DFT results

At the HSE06 level, CeHfO4 in P-4m2, no. 115 shows a total spin moment of 0.00 μB/formula unit.
According to r²SCAN, NaLu6Bi2MgTe6 in P3m1 has a total spin moment of 0.00 μB/formula unit.
According to r2SCANh, Ca4AsCl5 in Cmmm has a total spin moment of 0.00 μB/formula unit.
At the PBEsol level, Au3Mn2 in I4/mmm, no. 139 (remark: other calculations of this phase find no net moment) shows a total spin moment of 8.00 μB/formula unit.
According to r²SCAN, F2V in Pnma, no. 62 has a total spin moment of 0.00 μB/formula unit.
At the LDA level, LaMnSn2Ti in I-4m2, no. 119 (remark: another spin order may be lower) shows a total spin moment of 1.94 μB/formula unit.
According to r²SCAN, AgGa2Lu in Cmcm, no. 63 has a total spin moment of 0.00 μB/formula unit.
According to r2SCAN+D4, C2H2NI in Cm has a total spin moment of 0.00 μB/formula unit.
According to PBE+U, Cs2K2Mn3O5 in P-1 has a total spin moment of 0.00 μB/formula unit.
At the PBEsol+SOC level, MoSi5Sn6 in P3m1 (remark: another spin order may be lower) shows a total spin moment of 2.05 μB/formula unit.
According to LDA+SOC, Na3NiO2 in P42/mnm, no. 136 (remark: another spin order may be lower) has a total spin moment of 1.00 μB/formula unit.
According to r²SCAN, LaNiTeO6 in P312 (remark: the magnetic order is undecided) has a total spin moment of 1.00 μB/formula unit.
At the r²SCAN level, Co3GeMn2 in P-3m1, no. 164 shows a total spin moment of 9.01 μB/formula unit.
At the r2SCAN+U level, Cr8O21 in P-1, no. 2 shows a total spin moment of 0.00 μB/formula unit.
According to r²SCAN, BaGe2 in P63/mmc, no. 194 has a total spin moment of 0.00 μB/formula unit.
At the r2SCAN+rVV10 level, CdSe3TeZn3 in R3m, no. 160 shows a total spin moment of 0.00 μB/formula unit.
According to r²SCAN, Cu3Se4Ti in P-43m, no. 215 has a total spin moment of 0.00 μB/formula unit.
According to PBEsol, MnFeSi in P-62m has a total spin moment of 4.0 μB/formula unit.
According to r²SCAN, Mg2PtZr7 in P4/mmm, no. 123 (remark: the magnetic order is undecided) has a total spin moment of 0.16 μB/formula unit.
According to LDA, Fe4Ni in I4/m, no. 87 has a total spin moment of 11.11 μB/formula unit.
At the v2-sregTM level, Co2Y3Zn in P4/mmm, no. 123 (remark: another spin order may be lower) shows a total spin moment of 0.95 μB/formula unit.
At the PBE level, GdO3Sc in Pmm2, no. 25 (remark: another spin order may be lower) shows a total spin moment of 7.0 μB/formula unit.
According to r²SCAN, Al3B2O20P5 in I-4, no. 82 has a total spin moment of 0.00 μB/formula unit.
At the PBE+U level, Sr2MnAl3O8 in P21 (remark: another spin order may be lower) shows a total spin moment of 4.00 μB/formula unit.
According to r²SCAN, BiSc2 in I4/mmm, no. 139 has a total spin moment of 1.67 μB/formula unit.
According to HSE06, CdBe2Te3 in Cmc21 has a total spin moment of 0.00 μB/formula unit.
At the r2SCAN+rVV10 level, Ta5W3 in P4/mmm, no. 123 shows a total spin moment of 0.00 μB/formula unit.
At the r2SCAN+U+rVV10 level, Co2HfO6Sn in Pc, no. 7 shows a total spin moment of 0.00 μB/formula unit.
At the PBEsol level, CrMg2N4Zr in P2/m, no. 10 (remark: another spin order may be lower) shows a total spin moment of 2.0 μB/formula unit.
According to r²SCAN, alpha-BiB3O6 in C2 has a total spin moment of 0.00 μB/formula unit.
At the r²SCAN level, RbMgH3 in Pm-3m shows a total spin moment of 0.00 μB/formula unit.
According to r²SCAN, Ac2O13Si2Ti3 in Pm, no. 6 has a total spin moment of 0.00 μB/formula unit.